RbMg(CO3)F [P-62m] / DFT-r2SCAN / total magnetic moment: 0.00 μB per formula unit
Ge3P4 [P-43m] / DFT-HSE06 / total magnetic moment: 0.00 μB per formula unit
TlAlTe2 [I-42d] / DFT-r2SCAN / total magnetic moment: 0.00 μB per formula unit
WB3P5 [R3m] / DFT-r2SCAN / total magnetic moment: 0.00 μB per formula unit
VSi2 [I4/mmm] / DFT-r2SCAN / total magnetic moment: 0.00 μB per formula unit
CoNi [P4/nmm] / r²SCAN+rVV10 / total magnetic moment: 2.55 μB per formula unit
Ta2W3Ni4 [I4mm] / DFT-r2SCAN / total magnetic moment: 0.00 μB per formula unit
TiN [P-6m2] / DFT-PBEsol / total magnetic moment: 0.43 μB per formula unit
CoNi2In3 [P-3m1] / HSEsol (remark: another spin order may be lower) / total magnetic moment: 1.96 μB per formula unit
Gd2AgAu2 [I4mm] / DFT-r2SCAN / total magnetic moment: 0.00 μB per formula unit
Li3AuO2 [Fmmm] / DFT-r2SCAN / total magnetic moment: 0.00 μB per formula unit
CaLaNi2Si2 [P-3m1] / DFT-r2SCAN / total magnetic moment: 0.00 μB per formula unit
GePS [Pnna] / DFT-r2SCAN / total magnetic moment: 0.00 μB per formula unit
Mn2Fe5Pd [Imm2] / optPBE-vdW (remark: not the ground state) / total magnetic moment: 3.42 μB per formula unit
Cu2C [R-3m] / DFT-r2SCAN / total magnetic moment: 0.00 μB per formula unit
IrMoO5 [C2/c] / r²SCAN+rVV10 (remark: the magnetic order is undecided) / total magnetic moment: 0.22 μB per formula unit